DFT results

CoTiF₆ (C2/m, #12) by r2SCAN+U shifted to the HSE06 gap → absorption threshold for vertical transitions at α = 1 μm⁻¹ 3.95 eV, theoretical absorption threshold measured from the band-gap energy 0.11 eV, absorption threshold for vertical transitions at α = 10 μm⁻¹ 4.04 eV, optical absorption coefficient for vertical transitions at a wavelength of 589 nm 0.00 per μm, ideal solar cell efficiency for a 0.5 μm thick absorber with direct absorption only 0.0 %
calcite-type manganous carbonate by SCAN → incompressibility 115 GPa [experimental value: bulk modulus 114 GPa (rhodochrosite, 300 K)]